Simulation summary

| Compound | Space group | Functional | DOS at the Fermi level [per eV per atom] |
|---|---|---|---|
| CuRh9Fe2 | P4/mmm | r2SCAN meta-GGA | 0.94 |
| GaMnGe | P4/nmm | r2SCAN meta-GGA | 0.43 |
| Ir2Gd5 | C2/c | r2SCAN meta-GGA | 0.74 |
| Ga7Cu2La3 | R-3m | r2SCAN meta-GGA | 0.40 |
| InCuZr | F-43m | r2SCAN meta-GGA | 0.038 |
| MoSr2O4 | Immm | r2SCAN+U | 0.096 |
| AlCu | Pnma | r2SCAN meta-GGA | 0.21 |
| CuNiLa | P-6m2 | r2SCAN meta-GGA | 0.65 |
| NiNbSe5 | Cmcm | r2SCAN+rVV10 | 0.22 |
| BiNi2Ca6 | Immm | r2SCAN meta-GGA | 0.50 |
| LaLiSb2 | P4/nmm | r2SCAN+rVV10 | 0.20 |
| Au5Pt3 | Cmmm | r2SCAN meta-GGA | 0.47 |
| Sc3CoZn | Fmmm | r2SCAN meta-GGA | 0.56 |
| Ag3GeBr2F6 | C2/m | r2SCAN meta-GGA | 0.42 |
| MgSc3N | C2/m | r2SCAN meta-GGA | 0.75 |
| Rh7Ni2 | P-31m | r2SCAN meta-GGA | 1.21 |
| AlZn2Te4 | P-42m | r2SCAN+rVV10 | 0.73 |
| CsCl-type TlLa | - | r2SCAN meta-GGA | 0.72 |
| Ga4Mn2Ti | I4/mmm | r2SCAN meta-GGA | 0.44 |
| Ga2NiPr | Cmmm | r2SCAN meta-GGA | 0.59 |
| Sc6GeP2Te3 | C2/m | r2SCAN meta-GGA | 0.39 |
| Sc3Ag9Zn2 | Immm | r2SCAN meta-GGA | 0.60 |
| Al2NbTi9 | P4/mmm | r2SCAN meta-GGA | 1.14 |
| SnAl2Zn2 | I4/mmm | r2SCAN meta-GGA | 0.38 |
| CrCo2Rh | I-4m2 | r2SCAN meta-GGA | 0.72 |
| PtRhNi2Si2 | P4mm | r2SCAN meta-GGA | 0.35 |
| Ni3CoY2Si4 | P-4m2 | r2SCAN meta-GGA | 0.43 |
| Ru4TaZr3 | R-3m | r2SCAN meta-GGA | 0.47 |
| Al5Zn4Ag | C2/m | r2SCAN meta-GGA | 0.31 |
| ScY3Ba3Te8 | R-3m | r2SCAN+rVV10 | 0.34 |
| YMn3B2 | P6/mmm | r2SCAN meta-GGA | 0.58 |
| PuPa2Ca3P6 | C2/m | r2SCAN meta-GGA | 0.56 |